DFT results

[HSE06 with spin–orbit coupling] CaBi6O4(PO4)4 (P-1, triclinic), free holes (remark: The holes are so heavy that they may hop rather than move in bands, which the calculation assumes): highest power factor over relaxation time (300 K) = 8.1 ×10¹⁰ W/(m K² s), highest power factor over relaxation time (600 K) = 9.4 ×10¹⁰ W/(m K² s), highest power factor over relaxation time (900 K) = 11 ×10¹⁰ W/(m K² s)